First-principles data

Ti₄FePd₃ (P4/mmm) by r²SCAN → volume of the conventional unit cell 118.1 Å³, number of formula units Z 1
α-TiPd by PBEsol → volume of the conventional unit cell 60.43 Å³, number of atoms in the cell 4, volume per atom 15.11 Å³
Co2Ge2STe3 (R3m) by SevenNet-0 (machine-learned potential) → volume of the conventional unit cell (hexagonal axes, 24 atoms) 540.4 Å³
LaYSeS (R3m) by vdW-DF3-opt2 → volume of the conventional unit cell (hexagonal axes) 290.4 Å³, number of atoms in the cell 12